Simulation summary

crystal & symmetry & functional & ratio of the lowest phonon gap's upper edge to its lower (1 if there is no gap) by r2SCAN & zero-point energy by r2SCAN [meV per atom] & vibrational entropy at 298 K by r2SCAN [J/(mol K)] \\
\hline
Be10O7N2 & P3m1 & r2SCAN, harmonic & 1 & 117.2 & 129 \\